CuSn₄ [Ccce] by r²SCAN → conventional cell volume 479.4 Å³, number of atoms in the cell 20